With DFT-HSE06, we obtain for Rb2KCdH5 (#140) a computed energy band gap of 4.18 eV. With DFT-r2SCAN, we obtain for a neutral Au interstitial (Au_i) in BaMg2Au2 (#139) (25-atom cell, from the pure elements) a formation energy of 0.75 eV.